Simulation summary

Task: estimate the r2SCAN result for Al2 Ba1 Mg1 Sn1 (Imm2, #44).
Answer: dNN(Al–Al) 2.75 Å, closest Al–Sn contact distance 2.77 Å, closest Mg–Al contact distance 2.80 Å and closest Ba–Sn contact distance 3.62 Å

Task: estimate the r2SCAN result for Na2MnCr2Se6 (C2/m).
Answer: closest Mn–Se contact distance 2.51 Å, closest Cr–Se contact distance 2.54 Å and closest Na–Se contact distance 2.96 Å

Q: What does r2SCAN give for Co1 Pt1 V2 (P4/mmm, #123)?
A: The closest V–Co contact distance is 2.52 Å and the dNN(Pt–Pt) is 2.68 Å.

Task: estimate the r2SCAN result for In1 Mg2 Sr1 (Cmcm, #63).
Answer: closest Mg–In contact distance 2.92 Å and closest Sr–In contact distance 3.53 Å

Task: estimate the r2SCAN+rVV10 result for C16H17NO (P21).
Answer: closest H–O contact distance 1.00 Å, closest H–N contact distance 1.02 Å, closest C–H contact distance 1.08 Å, dNN(C–C) 1.39 Å and closest C–O contact distance 1.41 Å

Q: What does r2SCAN+rVV10 give for Na2 Pu1 Sc1 Se4 (P2/m, #10)?
A: The closest Sc–Se contact distance is 2.74 Å, the closest Pu–Se contact distance is 2.89 Å and the closest Na–Se contact distance is 2.93 Å.

Q: What does r2SCAN give for Cu1 Pd5 Zr6 (P-1, #2)?
A: The closest Zr–Pd contact distance is 2.71 Å and the closest Zr–Cu contact distance is 2.78 Å.

Task: estimate the r2SCAN result for Al1 Ni2 Y6 (Immm, #71).
Answer: dNN(Ni–Ni) 2.36 Å, closest Y–Ni contact distance 2.75 Å and closest Y–Al contact distance 3.02 Å

Task: estimate the r2SCAN result for B2 O5 Pb2 (P1, #1).
Answer: closest B–O contact distance 1.36 Å and closest Pb–O contact distance 2.24 Å

Q: What does r2SCAN+U give for CdNiPt2O6 (Cmmm)?
A: The closest Ni–O contact distance is 1.88 Å, the closest Pt–O contact distance is 1.99 Å and the closest Cd–O contact distance is 2.24 Å.

Task: estimate the r2SCAN result for Sr2Ir2AlSi (P4mm).
Answer: closest Ir–Si contact distance 2.40 Å, closest Ir–Al contact distance 2.49 Å, closest Sr–Ir contact distance 3.21 Å and closest Sr–Al contact distance 3.26 Å

Task: estimate the r2SCAN+rVV10 result for Bi1 Te1 Th1 (P4/nmm, #129).
Answer: dNN(Bi–Bi) 3.18 Å and closest Th–Te contact distance 3.29 Å

Q: What does r2SCAN give for Li4 O4 Ti1 (Cmcm, #63)?
A: The closest Ti–O contact distance is 1.83 Å and the closest Li–O contact distance is 1.91 Å.

Task: estimate the r2SCAN+U result for Mg14NiFeO16 (Pmmm).
Answer: closest Mg–O contact distance 2.06 Å, closest Ni–O contact distance 2.07 Å and closest Fe–O contact distance 2.10 Å

Task: estimate the r2SCAN result for Ti2IrPdAl2 (P-6m2).
Answer: closest Ir–Al contact distance 2.55 Å, closest Pd–Al contact distance 2.55 Å and dNN(Ti–Ti) 2.55 Å

Q: What does r2SCAN give for Pd1 Sr2 Zn6 (P-3m1, #164)?
A: The dNN(Zn–Zn) is 2.61 Å, the closest Pd–Zn contact distance is 2.68 Å and the closest Sr–Zn contact distance is 3.14 Å.

Task: estimate the r2SCAN result for Cs1 Lu1 Mo2 O8 (P-3m1, #164).
Answer: closest Mo–O contact distance 1.72 Å, closest Lu–O contact distance 2.19 Å and closest Cs–O contact distance 3.26 Å

Q: What does r2SCAN+U give for F6 Fe1 Mn2 (P42/mnm, #136)?
A: The closest Fe–F contact distance is 2.03 Å and the closest Mn–F contact distance is 2.09 Å.

Q: What does r2SCAN+rVV10 give for C18H24CuN2O16S2 (P-1, #2)?
A: The closest Cu–O contact distance is 1.97 Å.

Q: What does r2SCAN+rVV10 give for C16H16CuN2O10 (P-1, #2)?
A: The closest H–O contact distance is 0.98 Å, the closest H–C contact distance is 1.08 Å, the closest N–O contact distance is 1.23 Å, the closest C–O contact distance is 1.24 Å, the dNN(C–C) is 1.37 Å and the closest Cu–O contact distance is 1.94 Å.

Task: estimate the r2SCAN result for Pd4 Pt1 Y1 (C2/m, #12).
Answer: dNN(Pd–Pd) 2.79 Å, closest Pd–Pt contact distance 2.82 Å and closest Y–Pd contact distance 2.84 Å

Task: estimate the r2SCAN result for Bi1 Pd2 Sc5 (I4/mcm, #140).
Answer: closest Sc–Pd contact distance 2.81 Å and closest Sc–Bi contact distance 3.10 Å

Task: estimate the r2SCAN result for Bi1 Ce1 F2 Se2 (R-3m, #166).
Answer: closest Ce–F contact distance 2.45 Å and closest Bi–Se contact distance 2.93 Å

Q: What does r2SCAN+rVV10 give for CsNI (C2/m)?
A: The dNN(N–N) is 1.09 Å, the closest Cs–N contact distance is 3.59 Å and the closest Cs–I contact distance is 3.79 Å.